Calculated properties

compound	space group	functional	result
Li2TaNbO6	P4/m	GGA-PBE	volume of the unit cell 115.7 Å³; number of atoms in the cell 10
Pt2NiSi3	R3m	HSE	cell volume V (hexagonal axes) 273.9 Å³; number of formula units Z 3
GeS2	P21/c	GGA-PBEsol	unit cell volume (36 atoms) 847.3 Å³
ScTi3P2	I4mm	GGA-PBEsol	unit cell volume (Z = 2) 181.6 Å³; volume per atom 15.13 Å³
TaTiN2	P-6	GGA-PBEsol	conventional cell volume 128.4 Å³; number of atoms in the cell 12
Cu2Mg11O13	C2/m	r²SCAN	cell volume 486.7 Å³; number of formula units Z 2
Ba3Zn2Sn2Pb2	Cm	HSE	unit cell volume (Z = 2) 610.7 Å³
VSbO3	R-3	r²SCAN+rVV10	volume of the unit cell (hexagonal axes, Z = 6) 439.5 Å³
C2H4N2Se2	P21/c	HSE06+D3	cell volume V (Z = 2) 278.9 Å³
Cs2BaCaZnSe4	Cm	GGA-PBEsol	volume of the unit cell 629.6 Å³; number of formula units Z 2
KN3	R-3m	SCAN0	volume of the unit cell (hexagonal axes, 12 atoms) 239.0 Å³
PdIn3	P63/mmc	r²SCAN	unit cell volume 201.1 Å³; number of formula units Z 2
CdCuGe2P3As	P1	r²SCAN	unit cell volume (8 atoms) 168.9 Å³
ZrSi3CGe3	Amm2	GGA-PBEsol	unit cell volume (Z = 2) 258.5 Å³
Ta2PdAl3	P63/mmc	GGA-PBEsol	volume of the conventional unit cell (Z = 2) 182.8 Å³; volume per atom 15.23 Å³
Nb4ReMo	P2/m	r²SCAN	conventional cell volume 101.5 Å³; number of formula units Z 1; volume per atom 16.92 Å³
Fe2CoNiB4	Pm	GGA-PBEsol	volume of the unit cell 61.24 Å³; number of formula units Z 1
CaSeO3	P213	GGA-PBE	unit cell volume 304.6 Å³; number of formula units Z 4
Hf4TaNb3N4	I4mm	r²SCAN+SOC	unit cell volume (24 atoms) 337.5 Å³; volume per atom 14.06 Å³
B20 NiSi	P213	SevenNet-l3i5 (machine-learned potential)	conventional cell volume 91.74 Å³; number of formula units Z 4; volume per atom 11.47 Å³
Hf2ZrRh	P4/mmm	HSE	unit-cell volume (4 atoms) 79.46 Å³; volume per atom 19.87 Å³
HgGe2Se2Te	Cm	MACE-MPA-0 (machine-learned potential)	conventional cell volume (12 atoms) 308.0 Å³
NaSb	P21/c	GGA-PBE	unit cell volume (Z = 8) 485.9 Å³
Sb2PI	P3m1	r²SCAN+D3(BJ)	conventional cell volume 341.6 Å³; number of atoms in the cell 12
SrNbNiAs2	I-4m2	r²SCAN+rVV10	unit-cell volume 205.4 Å³; number of formula units Z 2
Sb2Te3	R-3m	PET-MAD-S 1.6+D3(BJ) (machine-learned potential)	cell volume (hexagonal axes, Z = 3) 493.3 Å³
La2TaNbN4	P-6m2	PET-OMat-S (machine-learned potential)	unit cell volume 108.5 Å³; number of atoms in the cell 8
Na7LiS4	Pm	r²SCAN+D3(BJ)-ATM	volume of the conventional unit cell 236.3 Å³; number of atoms in the cell 12; volume per atom 19.69 Å³
Ti9Nb	P-6m2	PET-MAD-S 1.6 (machine-learned potential)	unit-cell volume 175.9 Å³; number of atoms in the cell 10; volume per atom 17.59 Å³
NbMoCo10	R-3	GGA-PBEsol	conventional cell volume (hexagonal axes, 36 atoms) 403.8 Å³; volume per atom 11.22 Å³
Hg3BeSe4	P-43m	r²SCAN	cell volume V (8 atoms) 207.0 Å³
C12H10N2PtS2	C2/c	r²SCAN+rVV10	unit-cell volume (Z = 4) 1169 Å³; volume per atom 10.82 Å³